{"formula": "Rb2SCl4", "sg": "I4/mmm", "xc": "PBEsol", "unit cell volume (14 atoms) [Å³]": 439.7, "volume per atom [Å³]": 31.40}
{"formula": "CaSnN₂ (calcium tin nitride)", "sg": "R-3m", "xc": "r2SCAN", "cell volume (hexagonal axes) [Å³]": 232.1, "number of atoms in the cell": 12}
{"formula": "Pt₆CuSb (platinum copper antimonide)", "sg": "Fm-3m", "xc": "r2SCAN", "unit-cell volume (Z = 4) [Å³]": 495.8}
{"formula": "Hf-Zr-Al compound HfZrAl", "sg": "P6₃/mmc", "xc": "r2SCAN", "unit cell volume [Å³]": 120.9, "number of atoms in the cell": 6}
{"formula": "Na₂H(BH₄)", "sg": "Pc", "xc": "r2SCAN", "unit cell volume [Å³]": 192.6, "number of formula units Z": 2}
{"formula": "W₂S₃Te", "sg": "P3m1", "xc": "PBE+D3(BJ)", "conventional cell volume [Å³]": 113.5, "number of atoms in the cell": 6}
{"formula": "zircon-type holmium vanadate", "xc": "r2SCAN", "volume of the unit cell (Z = 4) [Å³]": 314.2}
{"formula": "LaAg₅S₄ (lanthanum silver sulfide)", "sg": "C2/m", "xc": "PET-OMAD-S (machine-learned potential)", "unit cell volume [Å³]": 420.2, "number of atoms in the cell": 20, "volume per atom [Å³]": 21.01}
{"formula": "SnGeSi₆", "sg": "Amm2", "xc": "PET-OMat-S (machine-learned potential)", "cell volume V [Å³]": 359.0, "number of atoms in the cell": 16}
{"formula": "barium metatantalate", "sg": "P-31m", "xc": "PBEsol", "unit cell volume [Å³]": 138.9, "number of atoms in the cell": 9}
{"formula": "Sb₄S₃", "sg": "R-3m", "xc": "rev-vdW-DF2", "cell volume V (hexagonal axes, 21 atoms) [Å³]": 551.0}
{"formula": "ZnP2O6", "sg": "C2/c", "xc": "PBE0", "volume of the unit cell (72 atoms) [Å³]": 866.9}
{"formula": "Ca-Cu-Ga compound CaCuGa₆", "sg": "P4/mmm", "xc": "r2SCAN+rVV10", "unit cell volume (8 atoms) [Å³]": 144.2}
{"formula": "Y₂ZrN₃ (yttrium zirconium nitride)", "sg": "I4/mmm", "xc": "HSE06", "unit cell volume [Å³]": 161.9, "number of atoms in the cell": 12}
{"formula": "face-centered cubic platinum", "xc": "PBE", "volume of the unit cell [Å³]": 62.65, "number of atoms in the cell": 4, "volume per atom [Å³]": 15.66}
{"formula": "SnGe₃Si₈", "sg": "P1", "xc": "PET-OMat-S (machine-learned potential)", "volume of the unit cell (Z = 1) [Å³]": 266.7, "volume per atom [Å³]": 22.23}